Simulation summary

r²SCAN gives orthorhombic HfZrGe4 in Amm2 a ΔE_hull of 0.0 meV atom⁻¹, an atomization energy per atom of 5.15 eV/atom, an electronic density of states at the Fermi level N(E_F) of 0.27 per eV per atom, a bare Sommerfeld coefficient of 3.78 mJ/(mol K²), a crystal density of 8.60 g/cm3 and an energy of formation including the spin-orbit interaction of -0.553 eV/atom.
r2SCAN, harmonic, at constant volume predicts that tetragonal Al4Si3O12 in I-42d has a harmonic heat capacity at 298 K by r2SCAN of 285 J/(mol K).
PBEsol+DMFT at 600 K with a fixed double counting predicts that ScCoAl in Amm2 has a share of the density of states projected onto magnetic ions at the poorer gap edge in dynamical mean-field theory (0 if there is no gap or a wide band sets it) of 0.00 % and an electronic heat capacity coefficient by DMFT of 11.55 mJ/(mol K²).
r2SCAN+rVV10, harmonic, at constant volume predicts that tetragonal AgHg2GaTe4 in I-42m has a harmonic heat capacity at 298 K by r2SCAN of 194.4 J/(mol K).
PBEsol+DMFT predicts that monoclinic Pr2Ru2Al2C in C2/m has an electronic specific heat coefficient of 9.373 mJ/(mol K²).
PBEsol+DMFT predicts that orthorhombic NiCu2Al3 in Cmmm has an electronic specific heat coefficient of 2.832 mJ/(mol K²).
PBEsol+DMFT gives trigonal MnFe(10-10) in P-3m1 (4.2 Å film) an electronic specific heat coefficient of 29.88 mJ/(mol K²).
r²SCAN gives Cu2Al3 with 5/12 of the Al sublattice occupied by Sn (remark: it fails the test of stability) a volume change on formation from the elements of 1.91 %, an enthalpy of formation of -0.0122 eV/atom and an energy relative to competing phases of 0.17 eV/atom.